CHGNet 0.3.0 (machine-learned potential) predicts that Fe3Ni [Fm-3m] has a conventional cell volume (16 atoms) of 185.1 Å³. CHGNet 0.3.0 (machine-learned potential) gives L12 Pt3Pb a conventional cell volume (Z = 1) of 70.59 Å³. DFT-r2SCAN gives Ga1 Ni4 Si7 [P-43m] a conventional cell volume of 157.9 Å³, a number of formula units Z of 1 and a volume per atom of 13.16 Å³. PET-OMAD-S (machine-learned potential) gives Hf1 N3 Nb1 Ti1 [P3m1] a conventional cell volume of 62.49 Å³, a number of formula units Z of 1 and a volume per atom of 10.42 Å³. DFT-HSE06 predicts that Al4 Gd1 Ge2 Pt1 [R-3m] has a conventional cell volume (hexagonal axes, 24 atoms) of 471.0 Å³. PET-OMAD-S+D3(BJ) (machine-learned potential) predicts that O5 Ta2 [Pbam] (remark: doubtful: it relaxed to a cell whose proportions differ from the given one's by over 8%) has a conventional cell volume (Z = 2) of 232.0 Å³. CHGNet 0.3.0 (machine-learned potential) gives L12 MgAg3 a conventional cell volume of 72.54 Å³ and a number of atoms in the cell of 4. DFT-PBEsol gives Al3 As3 Ga1 P1 [R3m] a conventional cell volume (hexagonal axes) of 532.0 Å³ and a number of formula units Z of 3. DFT (LDA) gives Al3 As5 In3 P1 [P3m1] a conventional cell volume (12 atoms) of 291.3 Å³. DFT-r2SCAN predicts that VNiSb [Pnma] has a conventional cell volume of 190.2 Å³, a number of atoms in the cell of 12 and a volume per atom of 15.85 Å³. DFT-r2SCAN gives Al2 Au3 [Pnma] a conventional cell volume of 353.2 Å³ and a number of formula units Z of 4. DFT-PBEsol predicts that Ag1 Cl1 Li3 P1 [R3m] has a conventional cell volume (hexagonal axes) of 352.7 Å³ and a number of atoms in the cell of 18. PET-MAD-S 1.6 (machine-learned potential) gives tetragonal perovskite SrZrO3 a conventional cell volume of 277.6 Å³ and a number of atoms in the cell of 20. DFT-r2SCAN predicts that Ge2 Ir3 Sr1 [P6/mmm] has a conventional cell volume (6 atoms) of 106.4 Å³. DFT-PBEsol gives As1 Cd1 Se1 Y1 [R3m] a conventional cell volume (hexagonal axes, Z = 3) of 367.2 Å³ and a volume per atom of 30.60 Å³. DFT-PBE gives Cd2 Cu1 Ga1 S4 [I-42m] a conventional cell volume of 358.6 Å³, a number of atoms in the cell of 16 and a volume per atom of 22.41 Å³.